rev-vdW-DF2 gives Cs5 F2 H3 (space group C2/m) an enthalpy of formation of -1.1 eV per atom.
r2SCAN gives Pd1 Si64 (space group R-3m) an energy spacing of the two uppermost valence bands of 0.00 eV.